Simulation summary

Task: estimate the rev-vdW-DF2 result for CuCd2AlS4 in I-4 (remark: doubtful: the result may have an error that comes from the set-up or the analysis).
Answer: frequency of the lowest Γ-point optical mode (negative values denote imaginary frequencies) 42.92 1/cm

Q: What does HSE06 give for hexagonal TaNbCN in P63mc, No. 186?
A: The frequency of the lowest Γ-point optical mode (negative values denote imaginary frequencies) is 83.87 1/cm.